Computed values

With DFT (LDA), we obtain for SnCaNa₂O₄ [C2/m, No. 12] (ε_biax = +0.8% in the (010) plane) a mean in-plane normal stress in the tension-positive convention of 1.459 GPa.